{"formula": "PtCoSc2", "sg": "P4/mmm", "xc": "r2SCAN with spin–orbit coupling", "Co orbital moment for magnetization along the c axis [Bohr magnetons]": 0.038, "Pt orbital moment for magnetization along the c axis [Bohr magnetons]": 0.031, "Co orbital moment for magnetization along the a axis [Bohr magnetons]": 0.044, "Pt orbital moment for magnetization along the a axis [Bohr magnetons]": 0.023}
{"formula": "Ga5CrLa", "sg": "P4/mmm", "xc": "r2SCAN with spin–orbit coupling", "Cr orbital moment for magnetization along the c axis [Bohr magnetons]": -0.029}
{"formula": "Ni3Ta2Si Laves phase", "xc": "r2SCAN with spin–orbit coupling", "Ta orbital moment for magnetization along the c axis [Bohr magnetons]": -0.046, "Ni orbital moment for magnetization along the c axis [Bohr magnetons]": 0.045, "Ta orbital moment for magnetization along the a axis [Bohr magnetons]": -0.047, "Ni orbital moment for magnetization along the a axis [Bohr magnetons]": 0.046}
{"formula": "CrMnYO6", "sg": "P-31c", "xc": "r2SCAN with spin–orbit coupling", "Mn orbital moment for magnetization along the c axis [Bohr magnetons]": -0.015, "Cr orbital moment for magnetization along the c axis [Bohr magnetons]": -0.014, "Mn orbital moment for magnetization along [1 −1 0] [Bohr magnetons]": -0.018, "Cr orbital moment for magnetization along [1 −1 0] [Bohr magnetons]": -0.036}
{"formula": "Fr3CrF6", "sg": "Fm-3m", "xc": "r2SCAN with spin–orbit coupling", "Cr orbital moment for magnetization along the a axis [Bohr magnetons]": -0.028}
{"formula": "Fe2NiIr6", "sg": "P42/mnm", "xc": "r2SCAN with spin–orbit coupling", "Fe orbital moment for magnetization along the c axis [Bohr magnetons]": 0.082, "Fe orbital moment for magnetization along [110] [Bohr magnetons]": 0.084}
{"formula": "AlMn3Zr2", "sg": "P63/mmc", "xc": "r2SCAN with spin–orbit coupling", "Zr orbital moment for magnetization along the c axis [Bohr magnetons]": -0.004}
{"formula": "NbV4Sn", "sg": "F-43m", "xc": "r2SCAN with spin–orbit coupling", "V orbital moment for magnetization along the a axis [Bohr magnetons]": -0.004}
{"formula": "Rh4Cr3Ge", "sg": "I4/mmm", "xc": "r2SCAN with spin–orbit coupling", "Rh orbital moment for magnetization along the c axis [Bohr magnetons]": 0.007, "Rh orbital moment for magnetization along the a axis [Bohr magnetons]": 0.007}
{"formula": "AgPt2V", "sg": "P4/mmm", "xc": "r2SCAN with spin–orbit coupling", "V orbital moment for magnetization along the a axis [Bohr magnetons]": 0.044}
{"formula": "copper chromium disulfide", "sg": "P3m1", "xc": "r2SCAN with spin–orbit coupling", "Cr orbital moment for magnetization along the a axis [Bohr magnetons]": -0.022}
{"formula": "Ni2CoMo", "sg": "Cmcm", "xc": "r2SCAN with spin–orbit coupling", "orbital magnetic moment of cobalt with spins along the b axis [Bohr magnetons]": 0.055, "Mo orbital moment for magnetization along the a axis [Bohr magnetons]": -0.008, "Ni orbital moment for magnetization along the a axis [Bohr magnetons]": 0.009}
{"formula": "Ta6MnFe", "sg": "I4/mmm", "xc": "r2SCAN with spin–orbit coupling", "Fe orbital moment for magnetization along the c axis [Bohr magnetons]": 0.050, "Mn orbital moment for magnetization along the a axis [Bohr magnetons]": 0.002, "Fe orbital moment for magnetization along the a axis [Bohr magnetons]": 0.058}
{"formula": "Cr3NbS8", "sg": "R-3m", "xc": "r2SCAN with spin–orbit coupling", "Nb orbital moment for magnetization along the c axis [Bohr magnetons]": -0.004, "Nb orbital moment for magnetization along the a axis [Bohr magnetons]": -0.002}